r2SCAN meta-GGA gives monoclinic MoNb2TaGe8 (Pm) a density of states N(E) averaged over approximately E_F ± 0.4 eV of 0.436 states/eV per atom.
r2SCAN+rVV10 with HSE06 band edges gives monoclinic MgV2O6 (10-1) covered by cubic BaTe (100) a valence band offset ΔE_v (positive if lower in MgV2O6) of 3.38 eV and a conduction band offset ΔE_c (positive if lower in MgV2O6) of 1.45 eV.